With r²SCAN, we obtain for the N_O–Si_Y center in cubic yttrium oxide [No. 206] (remark: N_O–Si_Y(+5) has rearranged away from the named sites; N_O–Si_Y(+5) may not be converged) a binding energy of the complex for N_O⁴⁺ + Si_Y¹⁺ → (N_O-Si_Y)⁵⁺ (positive = bound) of 0.82 eV. With HSE06, we obtain for the Cd_In–O_P center in zincblende indium phosphide [No. 216] a binding energy of the complex for Cd_In¹⁻ + O_P¹⁺ → (Cd_In-O_P)⁰ (positive = bound) of 0.80 eV. Calculations on the C_Si–O_i center in zincblende SiGe (modeled as an ordered alloy) with HSE06 (remark: C_Si–O_i(0) can rearrange into a lower defect; C_Si(0) can rearrange into a lower defect) yield a binding energy of the complex for C_Si⁰ + O_i⁰ → (C_Si-O_i)⁰ (positive = bound) of 0.46 eV. With r²SCAN, we obtain for the Hf_Si–H_i center in low quartz (silica) a binding energy of the complex for Hf_Si⁰ + H_i¹⁺ → (Hf_Si-H_i)¹⁺ (positive = bound) of 0.27 eV and a binding energy of the complex for Hf_Si⁰ + H_i¹⁻ → (Hf_Si-H_i)¹⁻ (positive = bound) of 0.77 eV. Calculations on Ge on Ga's site next to Li on Ga's site in wurtzite GaN [P63mc] with HSE06 yield a binding energy of the complex for Ge_Ga¹⁺ + Li_Ga⁰ → (Ge_Ga-Li_Ga)¹⁺ (positive = bound) of 0.30 eV, a binding energy of the complex for Ge_Ga¹⁺ + Li_Ga¹⁻ → (Ge_Ga-Li_Ga)⁰ (positive = bound) of 0.66 eV and a binding energy of the complex for Ge_Ga¹⁺ + Li_Ga²⁻ → (Ge_Ga-Li_Ga)¹⁻ (positive = bound) of 1.03 eV. Calculations on the N_O–H_i center in anatase (titanium dioxide) with HSE06 (remark: the host may rearrange around N_O–H_i(+8); N_O–H_i(+8) may not be converged; the host may rearrange around N_O(+7); N_O(+7) may not be converged) yield a binding energy of the complex for Fermi level at the host's own trapped hole's level (positive = bound) of -0.44 eV. With PBE0, we obtain for the C_B–H_i center in hexagonal boron nitride a binding energy of the complex for C_B¹⁺ + H_i¹⁺ → (C_B-H_i)²⁺ (positive = bound) of -0.81 eV and a binding energy of the complex for C_B¹⁺ + H_i¹⁻ → (C_B-H_i)⁰ (positive = bound) of 2.64 eV. Calculations on the Hf_Zr–La_Zr center in monoclinic zirconia with HSE06 yield a binding energy of the complex for Hf_Zr⁰ + La_Zr⁰ → (Hf_Zr-La_Zr)⁰ (positive = bound) of 0.04 eV and a binding energy of the complex for Hf_Zr⁰ + La_Zr¹⁻ → (Hf_Zr-La_Zr)¹⁻ (positive = bound) of 0.01 eV. With r²SCAN, we obtain for the Al_Si–V_C center in 4H-silicon carbide a binding energy of the complex for Al_Si¹⁻ + V_C²⁺ → (Al_Si-V_C)¹⁺ (positive = bound) of 1.57 eV, a binding energy of the complex for Al_Si¹⁻ + V_C¹⁺ → (Al_Si-V_C)⁰ (positive = bound) of 1.22 eV, a binding energy of the complex for Al_Si¹⁻ + V_C⁰ → (Al_Si-V_C)¹⁻ (positive = bound) of 0.58 eV and a binding energy of the complex for Al_Si¹⁻ + V_C¹⁻ → (Al_Si-V_C)²⁻ (positive = bound) of 0.25 eV. With PBE0, we obtain for La on Hf's site next to Ti on Hf's site in HfZrO4 [Pc] (an ordered alloy) (remark: the host may rearrange around La_Hf–Ti_Hf(+2); the host may rearrange around La_Hf(+1)) a binding energy of the complex for La_Hf¹⁺ + Ti_Hf¹⁺ → (La_Hf-Ti_Hf)²⁺ (positive = bound) of 0.32 eV. Calculations on B on Mg's site next to B on Mg's site in MgO [Fm-3m] with HSE06 yield a binding energy of the complex for B_Mg¹⁺ + B_Mg¹⁺ → (B_Mg-B_Mg)²⁺ (positive = bound) of 0.73 eV, a binding energy of the complex for B_Mg⁰ + B_Mg⁰ → (B_Mg-B_Mg)⁰ (positive = bound) of 4.67 eV and a binding energy of the complex for B_Mg¹⁻ + B_Mg⁰ → (B_Mg-B_Mg)¹⁻ (positive = bound) of 4.59 eV. With HSE06, we obtain for the Y_Hf–Y_Hf center in hafnon (hafnium silicate) a binding energy of the complex for Y_Hf⁰ + Y_Hf⁰ → (Y_Hf-Y_Hf)⁰ (positive = bound) of 0.34 eV, a binding energy of the complex for Y_Hf¹⁻ + Y_Hf⁰ → (Y_Hf-Y_Hf)¹⁻ (positive = bound) of 0.13 eV and a binding energy of the complex for Y_Hf¹⁻ + Y_Hf¹⁻ → (Y_Hf-Y_Hf)²⁻ (positive = bound) of -0.35 eV. Calculations on Si on Ga's site next to interstitial H in zinc-blende GaAs [F-43m] with r²SCAN yield a binding energy of the complex for Si_Ga¹⁺ + H_i¹⁺ → (Si_Ga-H_i)²⁺ (positive = bound) of -0.28 eV and a binding energy of the complex for Si_Ga¹⁺ + H_i¹⁻ → (Si_Ga-H_i)⁰ (positive = bound) of 1.06 eV. With r²SCAN, we obtain for the Al_Zn–H_i center in zincblende zinc telluride a binding energy of the complex for Al_Zn¹⁺ + H_i¹⁺ → (Al_Zn-H_i)²⁺ (positive = bound) of -0.42 eV and a binding energy of the complex for Al_Zn¹⁺ + H_i¹⁻ → (Al_Zn-H_i)⁰ (positive = bound) of 0.92 eV. Calculations on O on N's site next to interstitial H in beta-Si3N4 [P63/m] with HSE06 (remark: the host may rearrange around O_N–H_i(-4); some electrons of O_N–H_i(-4) may be the host's own; O_N–H_i(-4) may not be converged; the host may rearrange around O_N(-3); some electrons of O_N(-3) may be the host's own) yield a binding energy of the complex for O_N³⁻ + H_i¹⁻ → (O_N-H_i)⁴⁻ (positive = bound) of -0.63 eV. Calculations on the Zn_In–V_In center in bixbyite indium oxide with HSE06 yield a binding energy of the complex for Zn_In¹⁻ + V_In⁰ → (Zn_In-V_In)¹⁻ (positive = bound) of 0.50 eV. Calculations on Be on C's site next to Be on C's site in C [Fd-3m] with HSE06 yield a binding energy of the complex for Fermi level at the valence band maximum (positive = bound) of 3.13 eV, a binding energy of the complex for Fermi level in the middle of the gap (positive = bound) of 1.50 eV, a binding energy of the complex for Fermi level at the conduction band minimum (positive = bound) of -3.81 eV and a binding energy of the complex for neutral pair from neutral constituents (positive = bound) of 3.12 eV. With r²SCAN, we obtain for the B_Si–B_Si center in sinoite (disilicon dinitride oxide) (remark: the host may rearrange around B_Si–B_Si(0)) a binding energy of the complex for B_Si⁰ + B_Si⁰ → (B_Si-B_Si)⁰ (positive = bound) of 0.79 eV. With PBE0, we obtain for the Ca_Al–Mg_Al center in α-alumina [No. 167] (remark: the host may rearrange around Ca_Al–Mg_Al(+1)) a binding energy of the complex for Ca_Al¹⁺ + Mg_Al⁰ → (Ca_Al-Mg_Al)¹⁺ (positive = bound) of 0.91 eV. Calculations on the Cl_O–Cu_Zn center in wurtzite zinc oxide [No. 186] with PBE0 yield a binding energy of the complex for Cl_O¹⁺ + Cu_Zn⁰ → (Cl_O-Cu_Zn)¹⁺ (positive = bound) of 0.34 eV. With r²SCAN, we obtain for F on S's site next to Ta on Mo's site in 2H-MoS2 [P63/mmc] a binding energy of the complex for F_S¹⁺ + Ta_Mo¹⁻ → (F_S-Ta_Mo)⁰ (positive = bound) of 0.77 eV and a binding energy of the complex for F_S⁰ + Ta_Mo¹⁻ → (F_S-Ta_Mo)¹⁻ (positive = bound) of 0.32 eV. With r²SCAN, we obtain for the Te_P–Te_P center in cubic gallium phosphide a binding energy of the complex for Te_P¹⁺ + Te_P¹⁺ → (Te_P-Te_P)²⁺ (positive = bound) of -0.34 eV. With r²SCAN, we obtain for Ca on Hf's site next to Sc on Hf's site in monoclinic HfO2 [P21/c] (remark: the host may rearrange around Ca_Hf–Sc_Hf(-1); the host may rearrange around Ca_Hf(0)) a binding energy of the complex for Ca_Hf⁰ + Sc_Hf¹⁻ → (Ca_Hf-Sc_Hf)¹⁻ (positive = bound) of 0.49 eV. Calculations on Ge on Si's site next to Zn on Si's site in diamond cubic Si [Fd-3m] with HSE06 yield a binding energy of the complex for Fermi level at the valence band maximum (positive = bound) of 0.12 eV, a binding energy of the complex for Fermi level in the middle of the gap (positive = bound) of 0.10 eV, a binding energy of the complex for Fermi level at the conduction band minimum (positive = bound) of 0.06 eV and a binding energy of the complex for neutral pair from neutral constituents (positive = bound) of 0.10 eV. With r²SCAN, we obtain for the O_Se–Ta_W center in 2H-tungsten diselenide [No. 194] a binding energy of the complex for O_Se⁰ + Ta_W¹⁻ → (O_Se-Ta_W)¹⁻ (positive = bound) of 0.24 eV.